## tetragonal ErB2C2 (space group P4/mbm, No. 127)
HSE06 results
Seebeck coefficient at zero doping and 300 K with 1/τ(E) ∝ DOS(E): -3 uV/K
Seebeck coefficient at zero doping and 600 K with 1/τ(E) ∝ DOS(E): -3 uV/K
Seebeck coefficient at zero doping and 900 K with 1/τ(E) ∝ DOS(E): -1 uV/K

## rhombohedral Li$_4$Pt$_3$Si (space group R32)
HSE06 with spin–orbit coupling results
Seebeck coefficient at zero doping and 300 K with 1/τ(E) ∝ DOS(E): 10 uV/K
Seebeck coefficient at zero doping and 600 K with 1/τ(E) ∝ DOS(E): 21 uV/K
Seebeck coefficient at zero doping and 900 K with 1/τ(E) ∝ DOS(E): 27 uV/K

## SrCuSbOSe2 (space group P21/m)
r2SCAN with spin–orbit coupling results
remark: The undoped crystal's own electrons and holes change the coefficient by 10 μV/K or more up to 10¹⁸ per cm³ at 900 K, and the second set's often at heavier doping and lower temperature too. Those values hang on the gap, and on giving electrons and holes the same relaxation time. r2SCAN usually makes a gap too narrow. HSE06 gives these bands a gap of 1.78 eV
Seebeck coefficient at zero doping and 600 K with 1/τ(E) ∝ DOS(E): -1025 uV/K
Seebeck coefficient at zero doping and 900 K with 1/τ(E) ∝ DOS(E): -690 uV/K

## Ba2GaGeN (space group P21/m)
HSE06 with spin–orbit coupling results
Seebeck coefficient at zero doping and 300 K with 1/τ(E) ∝ DOS(E): 207 uV/K
Seebeck coefficient at zero doping and 600 K with 1/τ(E) ∝ DOS(E): 148 uV/K
Seebeck coefficient at zero doping and 900 K with 1/τ(E) ∝ DOS(E): 117 uV/K

## SrPd3O4 (space group Pm-3n)
r2SCAN with spin–orbit coupling results
remark: The undoped crystal's own electrons and holes change the coefficient by 10 μV/K or more up to 10²⁰ per cm³ at 300 K, up to 10²¹ at 600 K and up to 10²¹ at 900 K, and the second set's often at heavier doping and lower temperature too. Those values, of which some even have their sign reversed, hang on the overlap, and on giving electrons and holes the same relaxation time. r2SCAN can close a real gap
Seebeck coefficient at zero doping and 300 K with 1/τ(E) ∝ DOS(E): 4 uV/K
Seebeck coefficient at zero doping and 600 K with 1/τ(E) ∝ DOS(E): -46 uV/K
Seebeck coefficient at zero doping and 900 K with 1/τ(E) ∝ DOS(E): -63 uV/K